Computed values

formula, space group, system, functional, result
CdI2-type ZrSe2, -, -, r2SCAN, calculated Kane energy of the transition across the least direct gap 2.69 eV; calculated height of the onset of absorption above the band gap 0.67 eV
AgTe, Pnma, -, r2SCAN+rVV10, calculated Kane energy of the transition across the least direct gap 0.63 eV
K2NaCu3As2, R3m, "gap: HSE06, wavelength: 589, thickness: 500", r2SCAN, calculated Kane energy of the transition across the least direct gap 2.80 eV
KGa2I3Br4, P1, "gap: HSE06, wavelength: 589, thickness: 500", r2SCAN+rVV10, calculated Kane energy of the transition across the least direct gap 1.40 eV
NbOClF, C2, "gap: HSE06, wavelength: 459, thickness: 500", r2SCAN+rVV10, calculated Kane energy of the transition across the least direct gap 0.01 eV
AlPSe4, I222, -, r2SCAN+rVV10, calculated Kane energy of the transition across the least direct gap 0.01 eV
Ba5Nb2O10, C2, "gap: HSE06, wavelength: 589, thickness: 500", r2SCAN, calculated Kane energy of the transition across the least direct gap 0.09 eV
Rb2Te2, Pbam, "gap: HSE06, wavelength: 500, thickness: 500", r2SCAN+rVV10, calculated Kane energy of the transition across the least direct gap 0.00 eV